DFT results

formula; space group; functional; calculated bandgap [eV]
AgCu2Ru; P2/m, #10; hybrid DFT (HSE06); 0.00